Computed values

Calculations on CsLiCrTe3 (No. 11) with HSE06 yield a calculated band gap of 0.0 eV.
With GW (G0W0@HSE06), we obtain for Li2SrPH (Cmcm) a calculated band gap of 2.8 eV.
Calculations on Cs3TcO4 (No. 121) with HSE06 yield a calculated band gap of 2.2 eV.
With r2SCAN+rVV10, we obtain for LiInSnCl6 (No. 163) a calculated band gap of 2.7 eV.
Calculations on KGaAsH (P3m1) with evGW0@r2SCAN yield a calculated band gap of 2.3 eV.
With r2SCAN+rVV10, we obtain for C17H13ClN2O (No. 2) a calculated band gap of 2.5 eV.
With HSE06, we obtain for Sr2LaSbO6 (P21/c) a calculated band gap of 5.5 eV.
With r2SCAN+rVV10, we obtain for Mg2Ti2Se5 (No. 11) a calculated band gap of 0.2 eV.
With HSE06, we obtain for hexagonal Y(OH)3 a calculated band gap of 5.5 eV.
With HSE06, we obtain for Na2MnGaF7 (No. 152) a calculated band gap of 4.6 eV.
Calculations on InAl5As3P3 (No. 156) (ε_[11-20] = -0.75%, uniaxial) with PBEsol yield a calculated band gap of 0.5 eV.
With HSE06, we obtain for BaClBr (P4/nmm) a calculated band gap of 5.8 eV.
Calculations on KCuScF6 (No. 5) with HSE06 yield a calculated band gap of 4.9 eV.
Calculations on Hf2Zr2O (P4/mmm) with PBEsol yield a calculated band gap of 0.0 eV.
With HSE06, we obtain for InGa2Sb3As6 (No. 156) a calculated band gap of 0.0 eV.
Calculations on C14H10O2 (No. 2) with r2SCAN+rVV10 yield a calculated band gap of 1.9 eV.
Calculations on Mg3Zn2O5 (No. 166) (external pressure of 4 GPa) with GW (G0W0@r2SCAN) yield a calculated band gap of 5.5 eV.
With HSE06, we obtain for CaYNb2O7 (No. 74) a calculated band gap of 1.1 eV.
Calculations on Pt2Au3 (No. 166) with HSE06 yield a calculated band gap of 0.0 eV.
Calculations on HfGa2Al (P4/mmm) with r²SCAN yield a calculated band gap of 0.0 eV.
With HSE06, we obtain for Na2LaNdSe4 (P2/m) (remark: 4f levels left out) a calculated band gap of 2.6 eV.
With HSE06, we obtain for C18H17ClO2S (P-1) a calculated band gap of 4.1 eV.
Calculations on CoAu2Ni2 (No. 107) (with the lattice vectors of CoPd2Ni2) with PBEsol yield a calculated band gap of 0.0 eV.
With HSE06+D3(BJ), we obtain for 1T-NbSe2 (No. 164) (+1.8% [11-20]/[0001] shear strain) a calculated band gap of 0.0 eV. As measured, unstrained NbSe2 (P63/mmc) has a band gap of 0 eV (a metal, no gap).
Calculations on a (11-20) slab of VTi3C3N (No. 160) (film thickness 7.5 Å) with vdW-DF-cx yield a calculated band gap of 0.0 eV.
Calculations on WO2 (Pbcn) (on the lattice of TiO2) with r²SCAN yield a calculated band gap of 0.0 eV.
With r²SCAN, we obtain for Zr2IrGa3 (No. 8) a calculated band gap of 0.0 eV.
Calculations on Na3Ca2PaS6 (No. 12) with r²SCAN yield a calculated band gap of 2.4 eV.
Calculations on perovskite LaTmO3 with r²SCAN (remark: 4f levels left out) yield a calculated band gap of 5.0 eV.
With r²SCAN, we obtain for MgZnCo4S8 (No. 216) (-2% equibiaxial strain in (111)) a calculated band gap of 0.9 eV.
With HSE06, we obtain for SiS2 (Pna21) a calculated band gap of 4.2 eV.
Calculations on KLi4CuO2Se (No. 123) with SCAN yield a calculated band gap of 2.1 eV.